Computed values

At the r²SCAN level, hexagonal IrB (#187) shows a cell volume V (Z = 1) of 21.52 Å³ and a volume per atom of 10.76 Å³.
At the PBEsol level, orthorhombic Hf2Pt3 (#69) shows a unit cell volume of 344.2 Å³ and a number of formula units Z of 4.